Computed values

Compound	Symmetry	Functional	Result
RhInTeO6	P-31c	DFT (r2SCAN)	shortest Te–O distance 1.94 Å; shortest Rh–O distance 2.02 Å; shortest In–O distance 2.19 Å
EuRb3Sb2O6	P-3m1	DFT (r2SCAN)	shortest Sb–O distance 1.93 Å; shortest Eu–O distance 2.33 Å; shortest Rb–O distance 3.01 Å
Ga2Ca5Sb	I4/mcm	DFT (r2SCAN)	Ga–Ga nearest-neighbor distance 2.57 Å; shortest Ca–Ga distance 3.10 Å; shortest Ca–Sb distance 3.39 Å
Ga6Mg2Y	P6/mmm	DFT (r2SCAN)	Ga–Ga nearest-neighbor distance 2.48 Å; shortest Mg–Ga distance 3.04 Å; shortest Y–Ga distance 3.08 Å
Ga3NiNb12	Pmmm	DFT (r2SCAN)	Nb–Nb nearest-neighbor distance 2.45 Å; shortest Nb–Ni distance 2.83 Å; shortest Nb–Ga distance 2.84 Å
Ag4MgSc5	P4/mmm	DFT (r2SCAN)	shortest Sc–Ag distance 2.93 Å; shortest Sc–Mg distance 3.12 Å
CoZn2PoO6	C2/c	r2SCAN+U	shortest Zn–O distance 1.93 Å; shortest Po–O distance 2.04 Å; shortest Co–O distance 2.05 Å
Mg17Al11Si	Cm	DFT (r2SCAN)	shortest Al–Si distance 2.61 Å; Al–Al nearest-neighbor distance 2.67 Å; shortest Mg–Si distance 2.84 Å; shortest Mg–Al distance 2.86 Å; Mg–Mg nearest-neighbor distance 3.02 Å
aluminum tetraoxycarbide (Al4CO4)	Cmc21	DFT (r2SCAN)	shortest Al–O distance 1.75 Å; shortest Al–C distance 1.90 Å
AlGaS3	Pnma	DFT (r2SCAN)	shortest Ga–S distance 2.27 Å; shortest Al–S distance 2.38 Å
TaB	Cmcm	DFT (r2SCAN)	B–B nearest-neighbor distance 1.89 Å; shortest Ta–B distance 2.39 Å
CaRaGe	P4/nmm	DFT (r2SCAN)	shortest Ca–Ge distance 3.09 Å; shortest Ra–Ge distance 3.46 Å
WC-type niobium nitride	-	DFT (r2SCAN)	shortest Nb–N distance 2.23 Å
C14H10CuN6O4	Cc	r2SCAN+rVV10	shortest N–H distance 1.04 Å; shortest C–H distance 1.08 Å; shortest C–O distance 1.25 Å; N–N nearest-neighbor distance 1.31 Å; shortest C–N distance 1.36 Å; shortest Cu–N distance 1.98 Å
Cu3TiS4	P-43m	DFT (r2SCAN)	shortest Cu–S distance 2.28 Å; shortest Ti–S distance 2.29 Å
NpI4	C2/c	r2SCAN+rVV10	shortest Np–I distance 2.88 Å